crystal  space group  method  birefringence  refraction index  experiment
YSI  Pmmn  r²SCAN, of the electrons alone  0.221  2.101  -
RbCl3  R-3m, no. 166  r²SCAN, of the electrons alone, at long wavelengths  0.678  1.812  -
SnSO4  Pnma  HSE06, of the electrons alone, at long wavelengths  0.077  1.759  -
LiAsTe2  Cc, no. 9  r²SCAN, of the electrons alone, at long wavelengths  1.500  4.360  -
O-form P2O5  -  r²SCAN, of the electrons alone, at long wavelengths  0.044  1.575  size of the birefringence = 0.044 (orthorhombic (metastable)), refractive index = 1.578 (orthorhombic, at 589 nm, middle principal value, metastable phase)
Tl2HgGeSe4  I-42m, no. 121  r²SCAN, of the electrons alone  0.200  3.032  -
KBeAs  Cmcm  HSE06, of the electrons alone, at long wavelengths  0.611  2.174  -
AgNbCl6  R-3, no. 148  r²SCAN, of the electrons alone  0.082  2.331  -
NaAlBr4  I-42m, no. 121  r²SCAN, of the electrons alone, at long wavelengths  0.009  1.661  -
Ba2ZrO3F2  I-4m2, no. 119  r²SCAN, of the electrons alone, at long wavelengths  0.089  1.899  -
CaO2  I4/mmm, no. 139  HSE06, of the electrons alone, at long wavelengths  0.037  1.721  refractive index = 1.895 (tetragonal, at 589 nm)
CdAl2SiAs4  I-42m, no. 121  r²SCAN, of the electrons alone, at long wavelengths  0.019  3.095  -